DFT-r2SCAN predicts that CoKS3Zr (space group P2_1/m) has a field gradient Vzz (K) of -1.33 ×10²¹ V/m², a field gradient's asymmetry (K) of 0.36, a quadrupole coupling size (K) of 1.93 MHz, a highest NQR line (K) of 0.987 MHz, a field gradient Vzz (Co) of 2.05 ×10²¹ V/m² and a field gradient's asymmetry (Co) of 0.29. DFT-r2SCAN gives Hf3N (space group R-3c) a permittivity at 633 nm (ε1) of 5.0 and a permittivity at 633 nm (ε2) of 18.